Tl2Cu2HfSe4 in C2/m / r2SCAN+rVV10 / cell volume: 408.8 Å³ / number of formula units Z: 2 / volume per atom: 22.71 Å³
Co₃Ga₂Sn₂ intermetallic in R3̄m, rhombohedral / PBEsol / cell volume (hexagonal axes): 306.2 Å³ / number of formula units Z: 3